DFT results

Crystal; Space group; Theory; Reflectance (450 nm) [%]; Reflectance (550 nm) [%]; Reflectance (633 nm) [%]; Reflectance (650 nm) [%]
InSc₂O; Cmcm, no. 63; r2SCAN; 45; 48; 49; 49
Ca3Ge5; Cmcm; r2SCAN; 57; 50; 48; 48
ordered SrPt₂In₁.₅Ga₀.₅; P4̄m2, no. 115; r2SCAN; 51; 63; 66; 66
Nb₆ZnTe₈; P3̄, no. 147; r2SCAN; 42; 42; 49; 50
In₂Pd₈S; P4/mmm, no. 123; r2SCAN; 57; 63; 65; 65
Ta2WRh; P4/mmm; r2SCAN; 57; 62; 62; 61
YPd8Zn2; C2/m; r2SCAN; 55; 58; 59; 59
Y2CTe; P63/mmc; r2SCAN; 26; 40; 37; 36
YRh2Au; P4/mmm; r2SCAN; 52; 47; 49; 49
AuAgLaSr; Amm2, no. 38; r2SCAN; 47; 47; 59; 61
Rh₂Y₃B₂N₃; I4/mmm, no. 139; r2SCAN; 32; 31; 35; 36
NbV4W5; P4/mmm; r2SCAN; 55; 56; 58; 58
Mn₂C; P3̄1m, no. 162; r2SCAN; 46; 47; 53; 54
InIr₂Sr₂Si; P4mm, no. 99; r2SCAN; 39; 49; 48; 49
ZrTiCSb; P-3m1; r2SCAN; 42; 52; 53; 54
ZnRh₂; Cm, no. 8; r2SCAN; 66; 69; 70; 71
TiInSe₂; P6̄m2, no. 187; r2SCAN; 26; 46; 44; 42
Pd3Au3Al2; P-62m; r2SCAN; 46; 47; 59; 63
NiRuGaAl; Pmmm; r2SCAN; 44; 52; 57; 57
AlAgScY; F4̄3m, no. 216; r2SCAN; 41; 44; 51; 51
Sn₂PdBa; Cmcm, no. 63; r2SCAN; 40; 44; 50; 51
Sn₄InMg₃; P4/mmm, no. 123; r2SCAN; 80; 82; 82; 82
SnAuSr; Pnma, no. 62; r2SCAN; 50; 51; 47; 46
Mo₃BaTe₃; P6₃/m, no. 176; r²SCAN+rVV10; 43; 41; 39; 39
ordered Hf₀.₃Zr₀.₇; Immm, no. 71; r2SCAN; 54; 56; 58; 58
Au₅Ag₅Pd₂; C2/m, no. 12; r2SCAN; 53; 62; 69; 70
Cu₄Sr₃Si₄; Immm, no. 71; r2SCAN; 38; 48; 49; 50
Zn₂CaSr₂Ge₂; R3̄m, no. 166; r²SCAN+rVV10; 46; 53; 48; 47
ZrSc₂YAs₄; P2/m, no. 10; r2SCAN; 41; 41; 38; 37
CaZnIn5; P4/mmm; r2SCAN; 71; 75; 79; 79
BiSr₃S₄; I4/mmm, no. 139; r²SCAN+rVV10; 11; 18; 62; 64
Rh₂Sb; Pnma, no. 62; r2SCAN; 49; 55; 55; 56